## Sc2InYN4 in R-3m, no. 166
DFT (PBEsol) results
atomic volume: 12.3 Å^3/atom

## nickel containing dissolved strontium at 700 kelvin
DFT (r2SCAN) results
segregation free energy at grain boundaries (ΔF_seg): -2.278 eV
lowest site segregation energy ΔE_seg: -2.458 eV
solute relaxation volume: 16.338 Å³